Computed values

Crystal	Symmetry	Functional	Result
lithium lanthanum silver oxide LiLa4AgO8	Cmmm	DFT (r2SCAN)	unit cell volume 412.2 Å³; number of atoms in the cell 28; volume per atom 14.72 Å³
SnZnO2	P4mm	r2SCAN+rVV10	unit cell volume 198.5 Å³; number of formula units Z 3; volume per atom 16.54 Å³
intermetallic V2Nb5	R-3m	hybrid DFT (HSE06)	unit cell volume (hexagonal axes, Z = 3) 346.4 Å³
copper telluride Cu5Te4	Pmm2	DFT (r2SCAN)	unit cell volume 204.8 Å³; number of formula units Z 1